* Ba$_2$Au$_2$In [P4/mbm]: r2SCAN meta-GGA number of 5p electrons per barium atom in filled states 6.0, band center ε_5p − E$_F$ of occupied Ba states -13.94 eV, number of 5d electrons per gold atom in filled states 9.8, band center ε_5d − E$_F$ of occupied Au states -4.54 eV, number of 5s electrons per indium atom in filled states 1.7, band center ε_5s − E$_F$ of occupied In states -4.95 eV
* SrScBi3 [Pbcm]: r2SCAN+rVV10 number of 3d electrons per scandium atom in filled states 1.8, band center ε_3d − E$_F$ of occupied Sc states -1.62 eV, number of 6s electrons per bismuth atom in filled states 1.8, band center ε_6s − E$_F$ of occupied Bi states -10.65 eV, number of 6p electrons per bismuth atom in filled states 3.8, band center ε_6p − E$_F$ of occupied Bi states -2.14 eV
* NaCuSe [P4/nmm]: r2SCAN meta-GGA number of 3d electrons per copper atom in filled states 9.8, DOS-weighted average of E − E$_{VBM}$ over occupied Cu 3d states -2.06 eV, number of 4p electrons per selenium atom in filled states 5.1, DOS-weighted average of E − E$_{VBM}$ over occupied Se 4p states -3.61 eV
* Y4PdZn2Al [R-3m]: r2SCAN meta-GGA number of 3p electrons per aluminum atom in filled states 2.6, band center ε_3p − E$_F$ of occupied Al states -1.96 eV
* C$_{15}$H$_{11}$NO$_2$ [P$\bar{1}$]: r2SCAN+rVV10 number of 2p electrons per nitrogen atom in filled states 3.4, DOS-weighted average of E − E$_{VBM}$ over occupied N 2p states -5.32 eV
* Ni$_3$PdCu [C2/m]: r2SCAN meta-GGA number of 3d electrons per nickel atom in filled states 8.8, band center ε_3d − E$_F$ of occupied Ni states -2.09 eV, number of 4d electrons per palladium atom in filled states 9.4, band center ε_4d − E$_F$ of occupied Pd states -3.41 eV, number of 3d electrons per copper atom in filled states 9.8, band center ε_3d − E$_F$ of occupied Cu states -2.73 eV
* Y$_2$Pd$_3$GaAl$_4$ [P$\bar{4}$m2]: r2SCAN meta-GGA number of 4p electrons per gallium atom in filled states 2.4, band center ε_4p − E$_F$ of occupied Ga states -3.37 eV, number of 3p electrons per aluminum atom in filled states 2.2, band center ε_3p − E$_F$ of occupied Al states -2.96 eV
* CaThV$_2$O$_8$ [I$\bar{4}$m2]: r2SCAN meta-GGA number of 6d electrons per thorium atom in filled states 1.3, DOS-weighted average of E − E$_{VBM}$ over occupied Th 6d states -2.75 eV, number of 5f electrons per thorium atom in filled states 0.6, DOS-weighted average of E − E$_{VBM}$ over occupied Th 5f states -1.67 eV, number of 3d electrons per vanadium atom in filled states 2.9, DOS-weighted average of E − E$_{VBM}$ over occupied V 3d states -2.85 eV
* Pa$_2$OF$_8$ [C2/m]: r2SCAN meta-GGA number of 2p electrons per fluorine atom in filled states 5.4, DOS-weighted average of E − E$_{VBM}$ over occupied F 2p states -2.26 eV
* Sr2Au3ZnIn4 [P-4m2]: r2SCAN meta-GGA number of 5d electrons per gold atom in filled states 9.7, band center ε_5d − E$_F$ of occupied Au states -4.84 eV, number of 3d electrons per zinc atom in filled states 10, band center ε_3d − E$_F$ of occupied Zn states -7.46 eV, number of 5s electrons per indium atom in filled states 1.4, band center ε_5s − E$_F$ of occupied In states -5.57 eV
* FePd$_5$Ag$_2$ [I4/mmm]: r2SCAN meta-GGA number of 3d electrons per iron atom in filled states 6.3, band center ε_3d − E$_F$ of occupied Fe states -4.05 eV, number of 4d electrons per palladium atom in filled states 9.4, band center ε_4d − E$_F$ of occupied Pd states -2.56 eV, number of 4d electrons per silver atom in filled states 9.8, band center ε_4d − E$_F$ of occupied Ag states -4.37 eV
* Ni$_2$ZnSn [Fm$\bar{3}$m]: r2SCAN meta-GGA number of 5p electrons per tin atom in filled states 3.4, band center ε_5p − E$_F$ of occupied Sn states -4.47 eV
* Ti4FeGe3 [I4/mcm]: r2SCAN meta-GGA number of 3d electrons per titanium atom in filled states 3.0, band center ε_3d − E$_F$ of occupied Ti states -1.68 eV, number of 3d electrons per iron atom in filled states 6.7, band center ε_3d − E$_F$ of occupied Fe states -2.86 eV, number of 4s electrons per germanium atom in filled states 1.4, band center ε_4s − E$_F$ of occupied Ge states -9.37 eV
* NbIrZn [P-62m]: r2SCAN meta-GGA number of 4d electrons per niobium atom in filled states 4.5, band center ε_4d − E$_F$ of occupied Nb states -2.47 eV, number of 5d electrons per iridium atom in filled states 8.1, band center ε_5d − E$_F$ of occupied Ir states -3.06 eV, number of 3d electrons per zinc atom in filled states 9.9, band center ε_3d − E$_F$ of occupied Zn states -7.24 eV
* La3Ni2Al7 [R-3m]: r2SCAN meta-GGA number of 5d electrons per lanthanum atom in filled states 2.4, band center ε_5d − E$_F$ of occupied La states -2.03 eV, number of 4f electrons per lanthanum atom in filled states 0.2, band center ε_4f − E$_F$ of occupied La states -1.33 eV, number of 3d electrons per nickel atom in filled states 8.9, band center ε_3d − E$_F$ of occupied Ni states -1.83 eV
* C$_{14}$H$_{18}$N$_4$O$_2$S$_2$Si [C2]: r2SCAN+rVV10 number of 2p electrons per carbon atom in filled states 2.7, DOS-weighted average of E − E$_{VBM}$ over occupied C 2p states -5.12 eV, number of 2p electrons per oxygen atom in filled states 4.7, DOS-weighted average of E − E$_{VBM}$ over occupied O 2p states -4.66 eV, number of 3p electrons per sulfur atom in filled states 4.3, DOS-weighted average of E − E$_{VBM}$ over occupied S 3p states -1.98 eV
* Ti2CrCoIr2Ga2 [P-4m2]: r2SCAN meta-GGA number of 3d electrons per titanium atom in filled states 2.9, band center ε_3d − E$_F$ of occupied Ti states -2.65 eV, number of 3d electrons per chromium atom in filled states 5.1, band center ε_3d − E$_F$ of occupied Cr states -2.51 eV, number of 3d electrons per cobalt atom in filled states 7.8, band center ε_3d − E$_F$ of occupied Co states -2.22 eV
* Pd$_2$TaGa [P4/mmm]: r2SCAN meta-GGA number of 4d electrons per palladium atom in filled states 9.2, band center ε_4d − E$_F$ of occupied Pd states -4.05 eV, number of 5d electrons per tantalum atom in filled states 3.9, band center ε_5d − E$_F$ of occupied Ta states -2.44 eV, number of 4s electrons per gallium atom in filled states 1.0, band center ε_4s − E$_F$ of occupied Ga states -7.74 eV
* Sc$_4$Rh$_2$CuAg [R$\bar{3}$m]: r2SCAN meta-GGA number of 3d electrons per scandium atom in filled states 1.8, band center ε_3d − E$_F$ of occupied Sc states -2.20 eV, number of 4d electrons per rhodium atom in filled states 8.5, band center ε_4d − E$_F$ of occupied Rh states -2.70 eV, number of 3d electrons per copper atom in filled states 9.7, band center ε_3d − E$_F$ of occupied Cu states -3.42 eV
* La$_{12}$Zn$_5$Sn [Immm]: r2SCAN meta-GGA number of 5s electrons per tin atom in filled states 1.4, band center ε_5s − E$_F$ of occupied Sn states -7.08 eV, number of 5p electrons per tin atom in filled states 3.0, band center ε_5p − E$_F$ of occupied Sn states -1.78 eV
* La4GeSbTe2 [P2/m]: r2SCAN+rVV10 number of 5d electrons per lanthanum atom in filled states 2.0, number of 4f electrons per lanthanum atom in filled states 0.2, band center ε_4f − E$_F$ of occupied La states -1.93 eV, number of 4s electrons per germanium atom in filled states 1.4, band center ε_4s − E$_F$ of occupied Ge states -7.63 eV, number of 4p electrons per germanium atom in filled states 3.1
* SrAu$_4$Zn$_2$ [I4/mmm]: r2SCAN meta-GGA number of 5d electrons per gold atom in filled states 9.8, band center ε_5d − E$_F$ of occupied Au states -4.71 eV, number of 3d electrons per zinc atom in filled states 10, band center ε_3d − E$_F$ of occupied Zn states -7.62 eV
* LaRh$_2$Cu$_3$ [P6/mmm]: r2SCAN meta-GGA number of 5d electrons per lanthanum atom in filled states 2.2, band center ε_5d − E$_F$ of occupied La states -3.01 eV, number of 4f electrons per lanthanum atom in filled states 0.3, band center ε_4f − E$_F$ of occupied La states -1.87 eV, number of 4d electrons per rhodium atom in filled states 8.5, band center ε_4d − E$_F$ of occupied Rh states -2.23 eV
* Li$_2$Ta$_2$Ir$_2$GaAl [P$\bar{4}$m2]: r2SCAN meta-GGA number of 5d electrons per tantalum atom in filled states 4.0, DOS-weighted average of E − E$_{VBM}$ over occupied Ta 5d states -2.52 eV, number of 5d electrons per iridium atom in filled states 7.9, DOS-weighted average of E − E$_{VBM}$ over occupied Ir 5d states -3.47 eV, number of 4s electrons per gallium atom in filled states 1.1, DOS-weighted average of E − E$_{VBM}$ over occupied Ga 4s states -7.29 eV